compound, space group, theory, remark, result
Mg3CdH5F3, Amm2, PBEsol, -, unit-cell volume (24 atoms) 262.7 Å³
C4H8I2N4Zn, P2_1/c, r2SCAN+rVV10, -, unit cell volume 1061 Å³; number of formula units Z 4; volume per atom 13.96 Å³
Zr3NbIn2C2, P3m1, r2SCAN, -, unit cell volume 141.5 Å³; number of atoms in the cell 8; volume per atom 17.69 Å³
AgCuCdSiS4, I-4, r2SCAN0, doubtful: the cell isn't fully relaxed, volume of the unit cell (Z = 2) 328.9 Å³; volume per atom 20.55 Å³
ZrWC2, P-6m2, PET-OMAD-S (machine-learned potential), -, cell volume V 46.32 Å³; number of atoms in the cell 4
K3TaS4, I-43m, LDA, -, volume of the unit cell (Z = 2) 419.3 Å³; volume per atom 26.21 Å³
IrPtSn4, P4/mmm, PBEsol, -, unit cell volume (Z = 1) 130.6 Å³; volume per atom 21.76 Å³
KDyTe2, R-3m, r2SCAN, -, "unit cell volume (hexagonal axes, Z = 3) 426.4 Å³; volume per atom 35.53 Å³"
Sr4N2ClI, R-3m, PBEsol, -, cell volume (hexagonal axes) 583.1 Å³; number of formula units Z 3; volume per atom 24.29 Å³
Pb4Ge2Se4TeS, Amm2, MACE-MPA-0 (machine-learned potential), -, conventional cell volume (24 atoms) 695.6 Å³
NbPt2Al, P4/mmm, r2SCAN+rVV10, -, conventional cell volume 60.37 Å³; number of formula units Z 1
Zn3CdS4, P6_3mc, Stillinger-Weber (force field), -, cell volume V 336.2 Å³; number of atoms in the cell 16; volume per atom 21.01 Å³